DFT results

Q: What does HSE06 give for monoclinic La2Si2O7 [No. 12]?
A: The volume of the conventional unit cell is 323.0 Å³ and the number of formula units Z is 2.

Q: What does r2SCAN give for FeRh2 [P-3m1]?
A: The volume of the conventional unit cell (Z = 1) is 40.32 Å³ and the volume per atom is 13.44 Å³.

Q: What does PBEsol give for rhombohedral TiMoC2 [No. 166]?
A: The volume of the conventional unit cell (hexagonal axes) is 119.7 Å³, the number of atoms in the cell is 12 and the volume per atom is 9.971 Å³.

Q: What does MACE-MPA-0 (machine-learned potential) give for tetragonal CuBiOTe [No. 129]?
A: The volume of the conventional unit cell (Z = 2) is 160.3 Å³.

Q: What does MACE-MPA-0 (machine-learned potential) give for tetragonal TaNbO5 [No. 107]?
A: The volume of the conventional unit cell is 271.6 Å³ and the number of formula units Z is 2.

Q: What does r²SCAN+U+rVV10 give for Cs2MnCl6 [Fm-3m]?
A: The volume of the conventional unit cell is 1030 Å³ and the number of atoms in the cell is 36.

Q: What does HSE06+D3 give for monoclinic LuAlCl6 [No. 5]?
A: The volume of the conventional unit cell is 425.7 Å³ and the number of atoms in the cell is 16.

Q: What does HSE06 give for Ti2MnRh2AuAlGa [I212121]?
A: The volume of the conventional unit cell is 451.0 Å³, the number of formula units Z is 4 and the volume per atom is 14.09 Å³.

Task: estimate the PET-OMat-S (machine-learned potential) result for K2SeBr3I3 [R3m].
Answer: volume of the conventional unit cell (hexagonal axes) 1059 Å³, number of formula units Z 3 and volume per atom 39.21 Å³

Q: What does LDA give for rhombohedral GaAlSe3 [No. 148]?
A: The volume of the conventional unit cell (hexagonal axes, Z = 6) is 617.2 Å³.

Task: estimate the r²SCAN+U+rVV10 result for NiFe2Cl6 [P2/m].
Answer: volume of the conventional unit cell (Z = 1) 209.9 Å³

Task: estimate the r²SCAN+rVV10 result for orthorhombic KSc2F7 [No. 65].
Answer: volume of the conventional unit cell 276.0 Å³ and number of formula units Z 2

Task: estimate the optPBE-vdW result for monoclinic MnPt2 [No. 12].
Answer: volume of the conventional unit cell 182.4 Å³, number of atoms in the cell 12 and volume per atom 15.20 Å³

Q: What does r2SCAN give for rhombohedral Sr7Ru2O12 [No. 155]?
A: The volume of the conventional unit cell (hexagonal axes, 63 atoms) is 949.4 Å³.

Task: estimate the CHGNet 0.3.0 (machine-learned potential) result for hexagonal LaCl3 [P63/m].
Answer: volume of the conventional unit cell (8 atoms) 220.2 Å³ and volume per atom 27.53 Å³

Q: What does r²SCAN+rVV10 give for Ta4W3Sn [Im-3m]?
A: The volume of the conventional unit cell is 275.5 Å³, the number of formula units Z is 2 and the volume per atom is 17.22 Å³.

Task: estimate the r²SCAN+rVV10 result for triclinic C9H8BrN3O [No. 2].
Answer: volume of the conventional unit cell 453.6 Å³ and number of atoms in the cell 44

Q: What does r2SCAN give for orthorhombic Na2ErWO4(PO4) [No. 73]?
A: The volume of the conventional unit cell (104 atoms) is 1473 Å³.

Task: estimate the r2SCAN result for monoclinic TcO2·2H2O [No. 15].
Answer: volume of the conventional unit cell 279.7 Å³ and number of atoms in the cell 36

Task: estimate the r²SCAN+rVV10 result for HgZn2Cl6 [C2/c].
Answer: volume of the conventional unit cell (Z = 4) 896.8 Å³

Q: What does HSE06 give for tetragonal CaBeSiO4 [No. 82]?
A: The volume of the conventional unit cell (14 atoms) is 167.3 Å³ and the volume per atom is 11.95 Å³.

Q: What does PBEsol give for trigonal In2Ga2PSb3 [No. 156]?
A: The volume of the conventional unit cell is 233.5 Å³ and the number of formula units Z is 1.

Task: estimate the PBEsol result for CsAgAlF6 [C2].
Answer: volume of the conventional unit cell 330.6 Å³ and number of formula units Z 2

Q: What does r2SCAN give for orthorhombic CdGaPS [No. 29]?
A: The volume of the conventional unit cell is 360.6 Å³ and the number of formula units Z is 4.